{"formula": "LaOBr/PdSe₂ vdW heterojunction", "xc": "r2SCAN+rVV10 with HSE06 band edges", "conduction band discontinuity ΔEc (positive if higher in LaOBr) [eV]": 1.32}